Computed values

ordered Ta0.5Nb0.5Mo (space group Fm-3m) was studied in PET-OMat-S (machine-learned potential), where its conventional cell volume (16 atoms) equals 270.4 Å³.
Within SevenNet-0 (machine-learned potential), Ag2ZnGeS3Te (space group Cm) is found to have a unit-cell volume (Z = 2) of 387.7 Å³ and a volume per atom of 24.23 Å³.
Within DFT (PBEsol), CdPb2S5Sn2 (space group R-3m) is found to have a unit cell volume (hexagonal axes) of 710.1 Å³ and a number of atoms in the cell of 30.
Fe2Mn2Pd3 (space group Imm2) was studied in r2SCAN meta-GGA (remark: doubtful: it relaxed to a cell whose proportions differ from the given one's by over 8%), where its volume of the conventional unit cell equals 199.2 Å³ and its number of formula units Z equals 2.
Within PET-OMat-S (machine-learned potential), Bi3Pd2Sb3Zr4 (space group Fmm2) is found to have a unit cell volume of 1141 Å³, a number of formula units Z of 4 and a volume per atom of 23.77 Å³.
Within DFT (PBEsol), In2LiRu (space group Fm-3m) is found to have a unit cell volume of 265.3 Å³ and a number of formula units Z of 4.
Within r2SCAN+rVV10, Nb2OCl7 (space group Fmm2) is found to have a volume of the unit cell (Z = 8) of 2352 Å³ and a volume per atom of 29.40 Å³.
Fe2PdPt5V (space group Fmm2) was studied in r2SCAN meta-GGA (remark: doubtful), where its cell volume (36 atoms) equals 518.2 Å³ and its volume per atom equals 14.40 Å³.
B4Fe2Mo (space group Immm) was studied in DFT (PBEsol), where its cell volume equals 113.5 Å³, its number of formula units Z equals 2 and its volume per atom equals 8.104 Å³.
A15 SnTa3 was studied in r2SCAN meta-GGA, where its conventional cell volume equals 148.3 Å³, its number of atoms in the cell equals 8 and its volume per atom equals 18.54 Å³.
Within PET-MAD-S 1.6 (machine-learned potential), Cu2HgGeSSe3 (space group Cm) is found to have a cell volume V (Z = 2) of 358.3 Å³.
Within HSE06+D3, B4CCl6O (space group R3m) is found to have a volume of the unit cell (hexagonal axes) of 829.6 Å³, a number of formula units Z of 3 and a volume per atom of 23.04 Å³.
Within r2SCAN+rVV10, Cs4Fe4O9 (space group P-3) is found to have a volume of the unit cell (17 atoms) of 348.2 Å³.
Within PBE+D3, B2 InPd is found to have a unit cell volume of 34.62 Å³ and a number of formula units Z of 1.
CrMn2MoRh12 (space group I4/mmm) was studied in r2SCAN meta-GGA, where its cell volume V (Z = 2) equals 442.1 Å³.
Pt6Si5 (space group P2_1/m) was studied in r2SCAN meta-GGA, where its cell volume (Z = 2) equals 336.6 Å³.
CrN (space group P-6m2) was studied in DFT (PBE), where its cell volume V (2 atoms) equals 16.16 Å³.
Within r2SCAN meta-GGA, K5O12V2 (space group P1) is found to have a volume of the unit cell of 313.9 Å³ and a number of atoms in the cell of 19.
AuCd-type MoPt was studied in MEAM (force field), where its cell volume V equals 59.22 Å³ and its number of formula units Z equals 2.
ZnSiF6 (space group Fm-3m) was studied in HSE06 hybrid DFT, where its cell volume V equals 412.5 Å³ and its number of formula units Z equals 4.
Pb2HfTiO6 (space group I4mm) was studied in DFT (PBEsol), where its cell volume V equals 261.9 Å³, its number of formula units Z equals 2 and its volume per atom equals 13.09 Å³.
Al2Cu3La (space group Cmmm) was studied in r2SCAN meta-GGA, where its unit-cell volume (Z = 2) equals 202.2 Å³.
Within r2SCAN+U, CoNa2O4Sr (space group I-42m) is found to have a volume of the conventional unit cell of 219.7 Å³ and a number of formula units Z of 2.
Ge3La3Zn (space group Imm2) was studied in r2SCAN meta-GGA, where its volume of the unit cell (14 atoms) equals 356.3 Å³.